compound, symmetry, theory, result, measured
yttrium ruthenium selenide Y7Ru2Se2, Imm2, DFT (r2SCAN), yttrium 4d occupation number per atom 2.0; centre of gravity of the occupied Y 4d states with respect to the Fermi energy -1.80 eV; ruthenium 4d occupation number per atom 7.5; centre of gravity of the occupied Ru 4d states with respect to the Fermi energy -1.86 eV; selenium 4p occupation number per atom 4.7; centre of gravity of the occupied Se 4p states with respect to the Fermi energy -4.46 eV, -
Mg3CdPo4, I-42m, r2SCAN+rVV10, E_f -0.62 eV atom⁻¹, -
Cs2NpO2Cl4, C2/m, r2SCAN+rVV10, distance to the convex hull 0.0 meV/atom; atomisation energy per atom 4.42 eV atom⁻¹; density 4.45 g/cm³; spin-orbit-corrected formation energy per atom -2.500 eV atom⁻¹, formation enthalpy = -2056.1 kJ/mol (298.15 K)
nickel platinum fluoride NiPtF2, R-3m, r2SCAN+rVV10, Ni local moment 1.67 μB; Pt local moment 0.50 μB; F local moment 0.14 μB, -